First-principles data

Task: estimate the r2SCAN+U+rVV10 result for Ni$_3$SnO$_5$ (#11).
Answer: unit-cell volume 735.1 Å³, number of formula units Z 8 and volume per atom 10.21 Å³

Task: estimate the r2SCAN meta-GGA result for Hf$_2$InAl (#123).
Answer: unit-cell volume 79.76 Å³ and number of formula units Z 1

Q: What does r2SCAN+rVV10 give for ScIrSbTe5 (P4/nmm)?
A: The unit-cell volume is 441.8 Å³ and the number of atoms in the cell is 16.

Q: What does r2SCAN meta-GGA give for Mg$_3$BeGa$_5$ (#62)?
A: The unit-cell volume is 628.9 Å³, the number of formula units Z is 4 and the volume per atom is 17.47 Å³.

Task: estimate the r2SCAN meta-GGA result for Mg$_3$Rh$_5$B$_2$ (#127).
Answer: unit-cell volume 260.0 Å³, number of atoms in the cell 20 and volume per atom 13.00 Å³

Task: estimate the DFT (PBEsol) result for Ta2C (I4/mcm).
Answer: unit-cell volume 152.9 Å³ and number of atoms in the cell 12

Q: What does r2SCAN+rVV10 give for K$_4$H (#164)?
A: The unit-cell volume (Z = 1) is 253.3 Å³ and the volume per atom is 50.66 Å³.

Q: What does DFT (PBEsol) give for WMoSi$_2$ (#164)?
A: The unit-cell volume (4 atoms) is 58.42 Å³.